Calculated properties

Formula; Symmetry; Theory; Remark; Result
Ga2Sc6O; Fm-3m; r²SCAN+rVV10; -; cell volume V (Z = 4) 664.2 Å³
BaSr5SSe3Te2; Cm; HSE06 hybrid DFT; -; "volume of the unit cell 800.5 Å³; number of atoms in the cell 24"
Zr6Os7Si5; Imm2; DFT (PBE); -; unit-cell volume (Z = 2) 588.2 Å³
VRuFe4; F-43m; r2SCAN meta-GGA; doubtful; "unit cell volume (24 atoms) 305.2 Å³; volume per atom 12.71 Å³"
CaFAt; P4/nmm; HSE06+D3; -; "unit-cell volume 156.7 Å³; number of formula units Z 2"
Cs2MnO4; P-1; r²SCAN+U; -; "unit cell volume 299.6 Å³; number of atoms in the cell 14; volume per atom 21.40 Å³"
hexagonal TiBaO3; -; DFT (PBE); -; unit cell volume (Z = 6) 406.3 Å³
3C-GaP; -; GFN1-xTB (tight binding); -; "unit cell volume (Z = 4) 180.2 Å³; volume per atom 22.53 Å³"
InGaAsSb; Pmm2; PET-OMat-S (machine-learned potential); -; "unit cell volume 238.8 Å³; number of atoms in the cell 8"
ZrCdF6; Fm-3m; r2SCAN meta-GGA; -; "conventional cell volume (32 atoms) 606.3 Å³; volume per atom 18.95 Å³"
Bi2CoMnO6; R3; r²SCAN+U; -; "unit cell volume (hexagonal axes) 361.5 Å³; number of atoms in the cell 30"
AlCu2Ti; P4/mmm; EAM (force field); -; "unit-cell volume 58.30 Å³; number of atoms in the cell 4; volume per atom 14.58 Å³"
WZrS3Te; P3m1; rVV10; -; "unit cell volume 136.2 Å³; number of formula units Z 1; volume per atom 22.70 Å³"
Rh5AuZn4; P4/mmm; r2SCAN meta-GGA; -; "unit cell volume 138.2 Å³; number of atoms in the cell 10"
MgVBO4; Cmcm; r²SCAN+U; -; "unit cell volume 250.6 Å³; number of formula units Z 4; volume per atom 8.950 Å³"
SbTeSe; P-1; PET-OMAD-S+D3(BJ) (machine-learned potential); doubtful; "cell volume V 158.3 Å³; number of formula units Z 2; volume per atom 26.39 Å³"
NbWCN; R3m; vdW-DF; -; "unit cell volume (hexagonal axes) 135.7 Å³; number of atoms in the cell 12"
ordered Mg0.5Cd0.5Te; P-4m2; DFT (PBE); -; unit cell volume (4 atoms) 141.3 Å³
cubic ZrO2; Fm-3m; DFT (PBEsol); -; "unit cell volume 129.9 Å³; number of formula units Z 4"
Ir6CdAl5; Cmmm; DFT (PBEsol); -; "volume of the conventional unit cell 333.3 Å³; number of atoms in the cell 24; volume per atom 13.89 Å³"
HfNbMo4; P4/mmm; r2SCAN meta-GGA; -; cell volume V (6 atoms) 100.9 Å³
VNi9Ga2; P4/mmm; DFT (PBE); -; "conventional cell volume 135.7 Å³; number of formula units Z 1; volume per atom 11.31 Å³"
CsLi3Br4; Pm-3m; DFT-LDA; -; "conventional cell volume 237.2 Å³; number of formula units Z 1"
zinc-blende Si0.5Ge0.5; -; Tersoff (force field); -; cell volume (8 atoms) 170.2 Å³
Ni2BaGeSi; I4mm; MACE-MPA-0 (machine-learned potential); -; "unit cell volume (10 atoms) 203.8 Å³; volume per atom 20.38 Å³"
SnSc2MgN4; I-42m; HSE12s; -; "volume of the conventional unit cell 225.1 Å³; number of formula units Z 2; volume per atom 14.07 Å³"
Cr5Mo4; I4/mmm; r2SCAN meta-GGA; -; "cell volume (18 atoms) 240.7 Å³; volume per atom 13.37 Å³"
defect chalcopyrite Ga2CdTe4; I-4; r²SCAN+D3(BJ); -; "unit cell volume 448.1 Å³; number of formula units Z 2"
Bi2MgHfO6; P21/c; r2SCAN meta-GGA; -; cell volume (20 atoms) 258.6 Å³
ZnTi2Si; Pmmm; MACE-MPA-0 (machine-learned potential); -; volume of the unit cell (4 atoms) 59.29 Å³
SnInS3; R-3; r²SCAN+rVV10; -; unit cell volume (hexagonal axes, 30 atoms) 708.9 Å³
Rh4FeHfMg2; P4/mmm; SevenNet-l3i5 (machine-learned potential); -; "unit cell volume 123.1 Å³; number of atoms in the cell 8"